DFT results

When orthorhombic ZrSn2 (Fddd, orthorhombic) is calculated with r²SCAN, the TCR at room temperature is 0.35 % per K, the resistivity ρ at T = 77 K is 2.7 μΩ-cm, the lowest 8 nm nanowire resistivity among the three axes at room temperature is 34 μΩ-cm, the current-weighted carrier mean free path ℓ (300 K) is 13 nm, the Drude lifetime τD at room temperature is 14 fs and the κe (Wiedemann–Franz, 300 K) is 47 W/(m K). When orthorhombic La3Ni4Si4 (Immm, orthorhombic) is calculated with r²SCAN, the TCR at room temperature is 0.36 % per K, the resistivity ρ at T = 77 K is 12 μΩ-cm, the lowest 8 nm nanowire resistivity among the three axes at room temperature is 72 μΩ-cm, the current-weighted carrier mean free path ℓ (300 K) is 2.7 nm, the Drude lifetime τD at room temperature is 6.4 fs and the κe (Wiedemann–Franz, 300 K) is 10 W/(m K). When orthorhombic Ti3GeN (Cmcm, orthorhombic) is calculated with r²SCAN, the TCR at room temperature is 0.41 % per K, the resistivity ρ at T = 77 K is 2.6 μΩ-cm, the lowest 8 nm nanowire resistivity among the three axes at room temperature is 23 μΩ-cm, the current-weighted carrier mean free path ℓ (300 K) is 5.7 nm, the Drude lifetime τD at room temperature is 15 fs and the κe (Wiedemann–Franz, 300 K) is 24 W/(m K). We ran r²SCAN on BaSrPdAg (Amm2) and found that its TCR at room temperature is 0.34 % per K, its resistivity ρ at T = 77 K is 4.2 μΩ-cm, its lowest 8 nm nanowire resistivity among the three axes at room temperature is 29 μΩ-cm, its current-weighted carrier mean free path ℓ (300 K) is 13 nm, its Drude lifetime τD at room temperature is 21 fs and its κe (Wiedemann–Franz, 300 K) is 39 W/(m K). When tetragonal Ag3Sn (I4/mmm, tetragonal) is calculated with PBEsol + spin-orbit coupling, the TCR at room temperature is 0.34 % per K, the resistivity ρ at T = 77 K is 2.1 μΩ-cm, the lowest 8 nm nanowire resistivity among the three axes at room temperature is 20 μΩ-cm, the current-weighted carrier mean free path ℓ (300 K) is 12 nm, the Drude lifetime τD at room temperature is 11 fs and the κe (Wiedemann–Franz, 300 K) is 76 W/(m K). When Ni2GeSi (P21/m) is calculated with r²SCAN, the TCR at room temperature is 0.38 % per K, the resistivity ρ at T = 77 K is 1.4 μΩ-cm, the lowest 8 nm nanowire resistivity among the three axes at room temperature is 19 μΩ-cm, the current-weighted carrier mean free path ℓ (300 K) is 13 nm, the Drude lifetime τD at room temperature is 17 fs and the κe (Wiedemann–Franz, 300 K) is 70 W/(m K). When Ba3Ge2N2 (P21/m) is calculated with r²SCAN, the TCR at room temperature is 0.39 % per K, the resistivity ρ at T = 77 K is 10 μΩ-cm, the lowest 8 nm nanowire resistivity among the three axes at room temperature is 30 μΩ-cm, the current-weighted carrier mean free path ℓ (300 K) is 9.1 nm, the Drude lifetime τD at room temperature is 20 fs and the κe (Wiedemann–Franz, 300 K) is 11 W/(m K). We ran r²SCAN on Ta4NbRh (Cmmm) and found that its TCR at room temperature is 0.36 % per K, its resistivity ρ at T = 77 K is 1.9 μΩ-cm, its lowest 8 nm nanowire resistivity among the three axes at room temperature is 18 μΩ-cm, its current-weighted carrier mean free path ℓ (300 K) is 10 nm, its Drude lifetime τD at room temperature is 15 fs and its κe (Wiedemann–Franz, 300 K) is 57 W/(m K). When HfTiB4 (P6/mmm) is calculated with PBEsol + spin-orbit coupling, the TCR at room temperature is 0.53 % per K, the resistivity ρ at T = 77 K is 0.31 μΩ-cm, the lowest 8 nm nanowire resistivity among the three axes at room temperature is 26 μΩ-cm, the current-weighted carrier mean free path ℓ (300 K) is 41 nm, the Drude lifetime τD at room temperature is 51 fs and the κe (Wiedemann–Franz, 300 K) is 120 W/(m K). We ran PBEsol + spin-orbit coupling on half-Heusler LiInSn (F-43m) and found that its TCR at room temperature is 0.35 % per K, its resistivity ρ at T = 77 K is 3.9 μΩ-cm, its lowest 8 nm nanowire resistivity among the three axes at room temperature is 160 μΩ-cm, its current-weighted carrier mean free path ℓ (300 K) is 49 nm, its Drude lifetime τD at room temperature is 61 fs and its κe (Wiedemann–Franz, 300 K) is 36 W/(m K).